DFT results

At the r2SCAN level, In4Cu2Sr in Pnma shows an energy above hull of 58 meV/atom, a cohesive energy of 2.99 eV/atom, a states at Fermi level of 0.31 per eV per atom, an unenhanced Sommerfeld coefficient of 5.11 mJ/(mol K²) and a density of 7.26 g/cm³.